Computed values

compound  symmetry  theory  result
trigonal Ga3 N1 P1 Sb1  P3m1  HSE  cell volume V 118.7 Å³; number of formula units Z 1
TaCuAl2  I4/mmm  PET-OMat-S (machine-learned potential)  cell volume V 123.8 Å³; number of atoms in the cell 8
tetragonal Ga1 Pd14 Sc1  P4/mmm  r²SCAN  cell volume V (Z = 1) 240.6 Å³
CaCu2Sn2  C2/m  rVV10  cell volume V (10 atoms) 221.5 Å³
orthorhombic Cd3 Hg2 S4 Te1  Imm2  PET-MAD-S 1.6 (machine-learned potential)  cell volume V 548.0 Å³; number of formula units Z 2
orthorhombic Ge1 Ru2  Pnma  r²SCAN  cell volume V 164.9 Å³; number of atoms in the cell 12
AmBr3  P63/m  HSE  cell volume V 238.2 Å³; number of atoms in the cell 8; volume per atom 29.77 Å³
Mg4CdTe5  P3m1  r²SCAN  cell volume V 682.4 Å³; number of formula units Z 2; volume per atom 34.12 Å³
tetragonal Ba5 Mg1 Sr4  P4/mmm  SevenNet-l3i5 (machine-learned potential)  cell volume V (Z = 1) 573.7 Å³
Y5AlSn2  Cmcm  r²SCAN  cell volume V 908.8 Å³; number of formula units Z 4; volume per atom 28.40 Å³
hexagonal Ba1 O8 Ta4  P$\bar{6}$m2  r²SCAN  cell volume V (13 atoms) 201.2 Å³
orthorhombic Br3 K1 Pb1  Pnma  GGA-PBEsol  cell volume V 650.1 Å³; number of atoms in the cell 20; volume per atom 32.50 Å³